GdTiSbO6 (P312), temperature: 300
functional: HSE06
τ_4ph⁻¹/τ_tot⁻¹ for heat-carrying phonons at room temperature (HSE06, Boltzmann equation): 5.0 %
phonon mean free path at which the normalized cumulative κ_L reaches 0.5 (BTE with HSE06, T = 300 K): 37.2 nm